* BaZrNb2O8 [P-3m1]: DFT-r2SCAN V/N 18.2 Å^3/atom
* LuY₃O₆ [C2], Zr_Y, growth environment most conducive to this defect, lattice site 4c (0.22, 0.53, 0.47): r2SCAN with HSE06 band edges defect formation energy at mid-gap -1.43 eV
* BaGaH₅ [P2₁], n-type conduction: HSE06 + spin-orbit coupling largest ratio of power factor to scattering time at 300 K 8.7 ×10¹⁰ W/(m K² s), largest ratio of power factor to scattering time at 600 K 20 ×10¹⁰ W/(m K² s), largest ratio of power factor to scattering time at 900 K 33 ×10¹⁰ W/(m K² s)
* NbSeCl3 [P2/c]: r2SCAN and r2SCAN+rVV10 ω_LO,max 379 1/cm
* Na3Ca2AmO6 [C2/m]: DFT-r2SCAN hole eff. mass (b direction) 6.2 m_e, hole effective mass m_h* at 8° from [100] 10 m_e, hole effective mass at 8° from the c* axis 33 m_e
* AgSc(CO₃)₂ [C2/c], n-type conduction: HSE06 + spin-orbit coupling thermopower S with 1e+18 carriers/cm³ at 900 K -745 uV/K, thermopower S with 1e+19 carriers/cm³ at 900 K -547 uV/K, thermopower S with 1e+20 carriers/cm³ at 900 K -353 uV/K, thermopower S with 1e+21 carriers/cm³ at 900 K -174 uV/K
* (100) InGa₄AsSb₄ surface [Imm2], thickness t = 8.7 Å: DFT-HSE06 E_vac − E_VBM 5.03 eV
* MnIn₃Cl₅ [I4/mcm]: r2SCAN+U+rVV10 CBM effective mass 0.74 m_e
* hexagonal MoS₂(0001)/cubic Cu₃VS₄(110): r2SCAN+rVV10 ideal work of separation 0.49 J/m^2, d_min (film–substrate) 2.18 Å, interface dipole -0.22 eV
* RhPdNi2Ge2 [P4mm], +1.5% uniaxial strain along [100]: DFT-PBEsol V/N 13.1 Å^3/atom
* CaF₂(110)/La(001) interface: r2SCAN+rVV10 interfacial distance 2.72 Å
* TlNiAtO6 [P312]: r2SCAN+U 6s-projected electron count per Tl site in the occupied bands 0.8, centre of gravity of the occupied Tl 6s states with respect to the Fermi energy -5.89 eV, 6p-projected electron count per Tl site in the occupied bands 0.7, centre of gravity of the occupied Tl 6p states with respect to the Fermi energy -3.85 eV, 3d-projected electron count per Ni site in the occupied bands 8.1, centre of gravity of the occupied Ni 3d states with respect to the Fermi energy -2.61 eV
* Mn2SnO4 [Imma], at 600 K: r2SCAN+U upper cut-off frequency enclosing 50% of the integrated spectral thermal conductivity κ(ω) 58 1/cm, upper cut-off frequency enclosing 90% of the integrated spectral thermal conductivity κ(ω) 159 1/cm
* BaCuZnSn [R3m]: DFT-HSE06 (remark: without LO-TO splitting) top zone-centre optical mode 169 1/cm
* CrFe5 [Cmmm]: DFT-r2SCAN average partial charge on chromium by Bader partitioning 0.42 e, average partial charge on iron by Bader partitioning -0.08 e
* La2O2Te [I4/mmm], at 300 K: DFT-r2SCAN median group velocity of heat-carrying phonons along the direction of lowest thermal conductivity 1.7 km/s, median lifetime of heat-carrying phonons along the direction of lowest thermal conductivity 21 ps